| Formula | Space group | Case | Functional | Remark | Surface energy σ [J/m²] |
|---|---|---|---|---|---|
| rhombohedral CsClF₆ (112̄0) surface | No. 166 | 14.3 Å thick film | SG4 | doubtful: it includes the strain energy of another functional's geometry | 0.04 |
| tetragonal ZnGa₂GeP₄ (110) surface | No. 82 | - | r2SCAN meta-GGA | may be polar | 0.95 |
| monoclinic TiSnO₃ (011) surface | No. 11 | Sn-terminated, with O beneath | r²SCAN+rVV10 | - | 0.69 |
| tetragonal TaPt (110) surface | No. 123 | 5.9 Å thick film | DFT-LDA | doubtful: it includes the strain energy of another functional's geometry | 3.16 |